First-principles data

Crystal, Space group, Method, Remark, Result
YIn2AlN4, #25, r2SCAN meta-GGA, -, volume of the conventional unit cell 97.68 Å³; number of formula units Z 1
ZnPtAs, #216, GGA-PBEsol, -, volume of the conventional unit cell (12 atoms) 209.1 Å³
AgCuI2, #156, r2SCAN meta-GGA, -, volume of the conventional unit cell (Z = 1) 124.2 Å³; volume per atom 31.05 Å³
Fr2MnI2Cl4, #139, GGA-PBEsol, -, volume of the conventional unit cell 581.9 Å³; number of formula units Z 2
K2BaSnI6, #146, r2SCAN meta-GGA, -, "volume of the conventional unit cell (hexagonal axes, Z = 3) 1485 Å³"
Sr3Zr2RuO9, #164, GGA-PBEsol, -, volume of the conventional unit cell (Z = 1) 199.1 Å³
MnGaSe2I, #10, DFT-LDA, not the ground state, volume of the conventional unit cell 122.1 Å³; number of atoms in the cell 5; volume per atom 24.42 Å³
Li2PbGeSe4, I-42m, DFT-LDA, -, volume of the conventional unit cell 359.3 Å³; number of formula units Z 2
AgBi2O2I3, #129, r²SCAN+rVV10, -, volume of the conventional unit cell 414.2 Å³; number of atoms in the cell 16
lanthanum zinc titanate, #12, HSE06 hybrid DFT, -, volume of the conventional unit cell (20 atoms) 245.4 Å³
Na2CdBr4, #65, rSCAN, -, volume of the conventional unit cell (Z = 2) 406.3 Å³
SrPtO3, #62, r²SCAN+rVV10, -, volume of the conventional unit cell (20 atoms) 273.6 Å³; volume per atom 13.68 Å³